DFT results

When Pb$_{4}$SSe$_{2}$Te (space group P2/m, No. 10) (ε$_{biax}$ = +1.6% in the (001) plane, all other strains zero) is calculated with PBEsol, the lowest optical phonon at the zone centre (negative if imaginary) is -44.25 cm⁻¹.

When electrons in layered LiO$_{2}$Rh (space group R-3m, No. 166) is calculated with HSE06+SOC, the Seebeck coefficient at 600 K (doping 1e+18 per cm³) is -759 μV/K, the Seebeck coefficient at 600 K (doping 1e+19 per cm³) is -561 μV/K, the Seebeck coefficient at 600 K (doping 1e+20 per cm³) is -364 μV/K and the Seebeck coefficient at 600 K (doping 1e+21 per cm³) is -178 μV/K.

We ran AM05 on CaCu$_{4}$Ni$_{2}$ (space group I4/mmm, No. 139) and found that its density of states within about 0.4 eV of the Fermi level is 0.664 states/eV per atom.

When Sc2Se3 (space group P21/m) is calculated with r2SCAN (remark: doubtful), the mean electron effective mass is 0.81 m_e.